First-principles data

At the r2SCAN with HSE06 band edges level, Va_Cd in Cd3 S4 Zn1 [P-43m] (remark: further charges may be stable) shows a transition level above valence band (+2/0) of 0.68 eV, a transition level below conduction band (+2/0) of 1.66 eV, a transition level above valence band (-1/-2) of 1.23 eV and a transition level below conduction band (-1/-2) of 1.10 eV.